Computed values

We ran MACE-MPA-0 (machine-learned potential) on CaCoRuGe2 (space group I-4m2) (+2.4% uniaxial strain along [001], other dimensions held) and found that its E(ε) − E(0) is 4.025 meV per atom and its uniaxial stress (tension positive) is 2.986 GPa.